DFT results

Q: What does r2SCAN meta-GGA give for HoHf3TaC5 (R3m)?
A: The cell volume V (hexagonal axes) is 381.6 Å³ and the number of atoms in the cell is 30.

Q: What does r2SCAN meta-GGA give for DyCr2Si2C (P4/mmm, No. 123)?
A: The cell volume V (Z = 1) is 82.98 Å³.

Q: What does r²SCAN+SOC give for AuZn$_4$Zr (P6/mmm)?
A: The cell volume V is 95.48 Å³ and the number of formula units Z is 1.

Task: estimate the PET-MAD-S 1.6 (machine-learned potential) result for Li$_3$Bi (trilithium bismuthide) (P6$_3$/mmc).
Answer: cell volume V 167.3 Å³ and number of formula units Z 2

Q: What does r2SCAN meta-GGA give for N$_2$OSrTa (C2/m)?
A: The cell volume V is 318.2 Å³ and the number of atoms in the cell is 20.

Q: What does DFT (PBE) give for Mg$_2$Sr (Cmcm)?
A: The cell volume V (Z = 4) is 385.5 Å³.

Q: What does DFT (PBEsol) give for D022 vanadium trialuminide?
A: The cell volume V (8 atoms) is 115.9 Å³ and the volume per atom is 14.49 Å³.

Task: estimate the r2SCAN meta-GGA result for KAcCl4 (Imma).
Answer: cell volume V (48 atoms) 1492 Å³

Q: What does r²SCAN+U give for Cu$_4$O$_{10}$Se$_3$ (P$\bar{1}$)?
A: The cell volume V is 487.9 Å³, the number of formula units Z is 2 and the volume per atom is 14.35 Å³.

Q: What does r2SCAN meta-GGA give for Al$_3$CZr$_5$ (P6$_3$/mcm)?
A: The cell volume V is 337.1 Å³ and the number of atoms in the cell is 18.

Q: What does PBEsol+D3 give for AsGa$_6$P$_5$ (P3m1)?
A: The cell volume V (Z = 1) is 248.2 Å³.

Task: estimate the DFT-LDA result for BaBrSe (Immm).
Answer: cell volume V (12 atoms) 406.4 Å³ and volume per atom 33.87 Å³

Q: What does DFT (PBE) give for Rb2NaAlSb2 (Ibam)?
A: The cell volume V is 855.4 Å³ and the number of formula units Z is 4.

Q: What does TPSS give for As$_2$Ba (P6/mmm)?
A: The cell volume V (Z = 1) is 85.69 Å³.

Task: estimate the rVV10 result for Zr2TiPdTe8 (Pm).
Answer: cell volume V (12 atoms) 356.0 Å³

Task: estimate the r²SCAN+rVV10 result for Cs2AgScBr6 (Fm-3m).
Answer: cell volume V 1298 Å³ and number of atoms in the cell 40

Q: What does DFT (PBEsol) give for PdPt$_3$Te$_4$ (C2/m)?
A: The cell volume V is 340.8 Å³ and the number of formula units Z is 2.

Q: What does vdW-DF3-opt2 give for ClInSeSn (Pmn2$_1$)?
A: The cell volume V is 221.6 Å³ and the number of atoms in the cell is 8.

Q: What does HSE06 hybrid DFT give for Mo3As2P (P-62c)?
A: The cell volume V is 182.4 Å³, the number of atoms in the cell is 12 and the volume per atom is 15.20 Å³.

Q: What does r²SCAN+rVV10 give for AgCdInS$_3$ (C222)?
A: The cell volume V is 587.3 Å³ and the number of formula units Z is 4.

Q: What does r2SCAN meta-GGA give for Pd$_7$Se$_6$ (Pm$\bar{3}$m)?
A: The cell volume V (Z = 5) is 1232 Å³.

Task: estimate the revPBE+D3 result for tetragonal thallium monoselenide.
Answer: cell volume V 445.6 Å³, number of formula units Z 8 and volume per atom 27.85 Å³

Q: What does r²SCAN+U give for Ba$_6$O$_8$U (Fm$\bar{3}$m)?
A: The cell volume V (Z = 4) is 1314 Å³ and the volume per atom is 21.90 Å³.

Task: estimate the PET-OMat-S (machine-learned potential) result for CoGe$_2$In$_3$Sc$_3$ (P$\bar{6}$2m).
Answer: cell volume V (9 atoms) 176.6 Å³

Task: estimate the r2SCAN meta-GGA result for BiLaO$_2$Se (I4mm).
Answer: cell volume V 195.6 Å³ and number of atoms in the cell 10

Q: What does HSEsol give for BaGaPd$_2$ (R$\bar{3}$m)?
A: The cell volume V (hexagonal axes, Z = 3) is 275.2 Å³ and the volume per atom is 22.94 Å³.

Q: What does r2SCAN meta-GGA give for BiCaTe$_4$ (P$\bar{3}$m1)?
A: The cell volume V is 418.9 Å³ and the number of atoms in the cell is 12.

Task: estimate the optB88-vdW result for OScSi (R$\bar{3}$m).
Answer: cell volume V (hexagonal axes) 267.6 Å³ and number of formula units Z 6

Q: What does HSE06 hybrid DFT give for CsI$_3$Rb$_2$ (P$\bar{3}$m1)?
A: The cell volume V is 325.4 Å³, the number of atoms in the cell is 6 and the volume per atom is 54.24 Å³.

Task: estimate the MACE-MPA-0 (machine-learned potential) result for GeTiY (P4/nmm).
Answer: cell volume V (6 atoms) 125.4 Å³ and volume per atom 20.90 Å³

Task: estimate the r²SCAN+SOC result for MgPd$_2$SrZn$_2$ (P$\bar{3}$m1).
Answer: cell volume V (6 atoms) 120.8 Å³

Q: What does HSE06 hybrid DFT give for BiLa$_6$S$_{12}$ (R$\bar{3}$)?
A: The cell volume V (hexagonal axes) is 1568 Å³ and the number of atoms in the cell is 57.